Q: What does r2SCAN+rVV10 give for non-crystalline O-Y-Hf (18.2 at.% Y and 18.2 at.% Hf, balance O) (remark: a learned potential made the glass)?
A: The phonon heat capacity C_v(500 K) in the harmonic approximation is 0.385 J g⁻¹ K⁻¹ and the phonon heat capacity C_v(600 K) in the harmonic approximation is 0.396 J g⁻¹ K⁻¹.

Q: What does r2SCAN+rVV10 give for non-crystalline Ti0.52La0.36Al0.12O1.76 (remark: a learned potential made the glass)?
A: The phonon heat capacity C_v(500 K) in the harmonic approximation is 0.577 J g⁻¹ K⁻¹ and the phonon heat capacity C_v(600 K) in the harmonic approximation is 0.597 J g⁻¹ K⁻¹.